Computed values

Compound & Functional & Remark & Result \\
\hline
Ta$_{2}$Si (112)/Sb (0001) interface & r2SCAN+rVV10 & - & W$_{sep}$ 1.28 J/m2; min(W$_{sep}$, 2γ_metal) 0.60 J/m2; Young's contact angle 0 deg; interface distance d$_{int}$ 1.90 Å \\
C2/c Ta2O5(100) on Pcca BiGaO3(010) & r2SCAN+rVV10 & - & W$_{sep}$ 0.37 J/m2; minimum interfacial distance 2.80 Å; interface dipole potential 0.16 eV \\
AlTi$_{4}$N$_{3}$ (0001)/MgAl$_{2}$Se$_{4}$ (0001) interface & r2SCAN+rVV10 & this method failed a lab check: work of separation & W$_{sep}$ 1.51 J/m2 \\
Pmn21 Ag3PS4(010) on R-3m CaCN2(11-20) & r2SCAN+rVV10 & - & W$_{sep}$ 0.48 J/m2; minimum interfacial distance 2.22 Å; interface dipole potential 1.91 eV \\
Ag (110)/MoO$_{3}$ (100) interface & r2SCAN+rVV10 & this method failed a lab check: work of separation & W$_{sep}$ 0.80 J/m2 \\
BL CaCl$_{2}$O$_{4}$ & r2SCAN+rVV10 & - & work of separation W$_{sep}$ 0.332 J/m2; shear stiffness 38.9 GPa/nm; van der Waals gap (nucleus to nucleus) 1.85 Å \\
rhombohedral InSe (0001)/YF$_{3}$ (101) interface & r2SCAN+rVV10 & - & W$_{sep}$ 0.26 J/m2; minimum interfacial distance 2.91 Å; interface dipole potential -0.36 eV \\
P63/mmc Pt2Si3(0001) on P-62m Pd2Si(0001) & r2SCAN+rVV10 & - & W$_{sep}$ 3.27 J/m2; minimum interfacial distance 2.25 Å; Φ(film) − Φ(substrate) 0.308 eV \\